Within r2SCAN with spin–orbit coupling, Rh2TeSeBr2 in Cm is found to have a valence spin splitting of 32 meV, a conduction spin splitting of 4 meV and a conduction spin splitting coefficient α of 0.27 eV Å.
Within r2SCAN with spin–orbit coupling, CrN2 in #194 is found to have a valence spin splitting of 0.00 meV, a valence spin splitting coefficient α of 0.00 eV Å, a conduction spin splitting of 0.00 meV and a conduction spin splitting coefficient α of 0.00 eV Å.
Sr2MgSnO5 in #36 was studied in r2SCAN with spin–orbit coupling, where its valence spin splitting equals 0.00 meV and its conduction spin splitting equals 0.00 meV.
Within r2SCAN with spin–orbit coupling, Cu2BeSiS4 in I-42m is found to have a valence spin splitting of 0.00 meV and a conduction spin splitting of 0.00 meV.
Within r2SCAN with spin–orbit coupling, NaAgF4 in #140 is found to have a valence spin splitting of 0.00 meV, a valence spin splitting coefficient α of 0.00 eV Å, a conduction spin splitting of 0.00 meV and a conduction spin splitting coefficient α of 0.00 eV Å.
K4Nb2OS10 in Pca21 was studied in r2SCAN with spin–orbit coupling, where its valence spin splitting equals 0.00 meV, its valence spin splitting coefficient α equals 0.07 eV Å and its conduction spin splitting equals 0.00 meV.
KInCl2 in #123 was studied in r2SCAN with spin–orbit coupling, where its valence spin splitting equals 0.00 meV, its valence spin splitting coefficient α equals 0.00 eV Å, its conduction spin splitting equals 0.00 meV and its conduction spin splitting coefficient α equals 0.00 eV Å.
Within r2SCAN with spin–orbit coupling, CsRbAuBr in #160 is found to have a valence spin splitting of 29 meV and a conduction spin splitting of 0.00 meV.
Within r2SCAN with spin–orbit coupling, CsCaPS4 in #11 is found to have a valence spin splitting of 0.00 meV, a valence spin splitting coefficient α of 0.00 eV Å, a conduction spin splitting of 0.00 meV and a conduction spin splitting coefficient α of 0.00 eV Å.
SrTaON2 in C2/m was studied in r2SCAN with spin–orbit coupling, where its valence spin splitting equals 0.00 meV, its valence spin splitting coefficient α equals 0.00 eV Å, its conduction spin splitting equals 0.00 meV and its conduction spin splitting coefficient α equals 0.00 eV Å.
KLiMg2Br6 in C2/c was studied in r2SCAN with spin–orbit coupling, where its valence spin splitting equals 0.00 meV, its valence spin splitting coefficient α equals 0.00 eV Å, its conduction spin splitting equals 0.00 meV and its conduction spin splitting coefficient α equals 0.00 eV Å.
Within r2SCAN with spin–orbit coupling, SrSc2O4 in Fd-3m is found to have a valence spin splitting of 0.00 meV, a valence spin splitting coefficient α of 0.00 eV Å, a conduction spin splitting of 0.00 meV and a conduction spin splitting coefficient α of 0.00 eV Å.
Ag2HgSnSe3S in Cm was studied in r2SCAN with spin–orbit coupling, where its valence spin splitting equals 51 meV, its valence spin splitting coefficient α equals 1.8 eV Å, its conduction spin splitting equals 13 meV and its conduction spin splitting coefficient α equals 1.2 eV Å.
Rb2GeCl4F2 in #12 was studied in r2SCAN with spin–orbit coupling, where its valence spin splitting equals 0.00 meV, its valence spin splitting coefficient α equals 0.00 eV Å, its conduction spin splitting equals 0.00 meV and its conduction spin splitting coefficient α equals 0.00 eV Å.
Within r2SCAN with spin–orbit coupling, C10H10Cl4I2N2O2U in #12 is found to have a valence spin splitting of 0.00 meV, a valence spin splitting coefficient α of 0.00 eV Å, a conduction spin splitting of 0.00 meV and a conduction spin splitting coefficient α of 0.00 eV Å.
Within r2SCAN with spin–orbit coupling, Rb3BiPa2O9 in #164 is found to have a valence spin splitting of 0.00 meV, a valence spin splitting coefficient α of 0.00 eV Å, a conduction spin splitting of 0.00 meV and a conduction spin splitting coefficient α of 0.00 eV Å.